[r2SCAN] Hf1 N6 Nb2 Ta1 Ti2 (Pmm2, #25): cell volume = 126.2 Å³, number of atoms in the cell = 12
[PET-OMat-S (machine-learned potential)] nickel(II) niobate (NiNb2O6) (C2/m, #12): cell volume (Z = 2) = 229.1 Å³, volume per atom = 12.73 Å³
[r2SCAN+rVV10+SOC] LaNi2Ge2 (I4/mmm): cell volume (10 atoms) = 171.3 Å³
[r2SCAN] Cu1 Sn1 V2 (C2/m, #12): cell volume (64 atoms) = 985.0 Å³
[r2SCAN+SOC] Cu1 Si2 Ti1 (P4/nmm, #129): cell volume (Z = 2) = 108.7 Å³, volume per atom = 13.58 Å³
[LDA] ZrMoS4 (P-6m2): cell volume (Z = 1) = 112.4 Å³
[WC] Ge1 Hf1 Si1 Ti1 (Pmma, #51): cell volume = 132.3 Å³, number of formula units Z = 2
[HSE06+D3] Mg5 S1 Se3 Te1 (R3m, #160): cell volume (hexagonal axes) = 594.6 Å³, number of formula units Z = 3